Task: estimate the r²SCAN result for monoclinic NiPtCu₂ (space group C2/m).
Answer: convex hull distance ΔE_hull 43 meV atom⁻¹, E_coh per atom 4.62 eV/atom, total density of states (TDOS) at EF 0.46 per eV per atom, band value of the electronic specific heat coefficient 4.36 mJ/(mol K²), volumetric mass density 12.88 g/cm^3 and formation enthalpy with spin-orbit coupling -0.092 eV/atom

Task: estimate the r²SCAN result for Au2AgSn (space group Fm-3m).
Answer: convex hull distance ΔE_hull 78 meV atom⁻¹, E_coh per atom 3.27 eV/atom, total density of states (TDOS) at EF 0.22 per eV per atom, band value of the electronic specific heat coefficient 2.04 mJ/(mol K²), volumetric mass density 13.36 g/cm^3 and formation enthalpy with spin-orbit coupling -0.012 eV/atom

Q: What does r2SCAN+rVV10 give for monoclinic La₃BiPN (space group P2₁/m)?
A: The convex hull distance ΔE_hull is 110 meV atom⁻¹, the E_coh per atom is 5.44 eV/atom, the total density of states (TDOS) at EF is 0.03 per eV per atom, the band value of the electronic specific heat coefficient is 0.48 mJ/(mol K²), the volumetric mass density is 6.06 g/cm^3 and the formation enthalpy with spin-orbit coupling is -1.510 eV/atom.

Task: estimate the PBEsol+DMFT result for orthorhombic HfMoVN₃ (space group Imm2).
Answer: electronic heat capacity coefficient 11.934 mJ/(mol K²)

Q: What does r²SCAN give for tetragonal TaAgAu (space group P4/nmm)?
A: The convex hull distance ΔE_hull is 26 meV atom⁻¹, the E_coh per atom is 4.85 eV/atom, the total density of states (TDOS) at EF is 0.35 per eV per atom, the band value of the electronic specific heat coefficient is 2.46 mJ/(mol K²), the volumetric mass density is 15.42 g/cm^3 and the formation enthalpy with spin-orbit coupling is -0.108 eV/atom.

Q: What does r²SCAN give for tetragonal AgAu₆Bi (space group P4/mmm)?
A: The convex hull distance ΔE_hull is 73 meV atom⁻¹, the E_coh per atom is 3.17 eV/atom, the total density of states (TDOS) at EF is 0.30 per eV per atom, the band value of the electronic specific heat coefficient is 5.68 mJ/(mol K²), the volumetric mass density is 16.41 g/cm^3 and the formation enthalpy with spin-orbit coupling is 0.080 eV/atom.

Q: What does r²SCAN give for hexagonal CaAgAs (space group P6̄2m)?
A: The constant-volume heat capacity (Cv, 50 K) is 29.1 J/(mol K), the constant-volume heat capacity (Cv, 100 K) is 54.6 J/(mol K), the constant-volume heat capacity (Cv, 200 K) is 68.7 J/(mol K), the constant-volume heat capacity (Cv, 298 K) is 72.0 J/(mol K), the constant-volume heat capacity (Cv, 600 K) is 74.1 J/(mol K) and the constant-volume heat capacity (Cv, 1000 K) is 74.7 J/(mol K).

Task: estimate the PET-OMAD-S (machine-learned potential) result for orthorhombic Nb₃Al₅ (space group Cmmm).
Answer: lowest Γ-point phonon frequency excluding acoustic modes (imaginary reported as negative) 116.0 cm^-1, direction-averaged CLTE at 300 K 9.469 ×10⁻⁶ K⁻¹, Grüneisen parameter at 300 K 1.583, CP(T = 300 K) 181.68 J/(mol K) and entropy at 298.15 K 203.92 J/(mol K)

Q: What does PET-OMAD-S (machine-learned potential) give for RbLuSe2 (space group R-3m)?
A: The lowest Γ-point phonon frequency excluding acoustic modes (imaginary reported as negative) is 73.31 cm^-1, the direction-averaged CLTE at 300 K is 16.34 ×10⁻⁶ K⁻¹, the α⊥c(300 K) is 15.51 ×10⁻⁶ K⁻¹, the CTE ∥ c at 300 K is 18.00 ×10⁻⁶ K⁻¹, the Grüneisen parameter at 300 K is 1.325 and the CP(T = 300 K) is 99.20 J/(mol K).

Q: What does r²SCAN give for triclinic Cs₂Al₂O(PO₄)₂ (space group P1̄)?
A: The lattice vibrational entropy at 50 K is 52 J/(mol K), the lattice vibrational entropy at 100 K is 123 J/(mol K), the lattice vibrational entropy at 200 K is 236 J/(mol K), the lattice vibrational entropy at 298 K is 326 J/(mol K), the lattice vibrational entropy at 600 K is 530 J/(mol K) and the lattice vibrational entropy at 1000 K is 704 J/(mol K).

Task: estimate the r2SCAN+U result for trigonal MgMnSbO₆ (space group P3̄1c).
Answer: constant-volume heat capacity (Cv, 50 K) 18.0 J/(mol K), constant-volume heat capacity (Cv, 100 K) 56.7 J/(mol K), constant-volume heat capacity (Cv, 200 K) 126.9 J/(mol K), constant-volume heat capacity (Cv, 298 K) 166.5 J/(mol K), constant-volume heat capacity (Cv, 600 K) 207.0 J/(mol K) and constant-volume heat capacity (Cv, 1000 K) 217.8 J/(mol K)

Task: estimate the PBEsol result for cubic BaSrAlTaO₆ (space group F4̄3m).
Answer: mean clamped-ion dielectric constant 4.562, direction-averaged CLTE at 300 K 7.963 ×10⁻⁶ K⁻¹, Grüneisen parameter at 300 K 1.606, CP(T = 300 K) 198.2 J/(mol K), entropy at 298.15 K 206.6 J/(mol K) and mean long-wavelength refractive index 2.136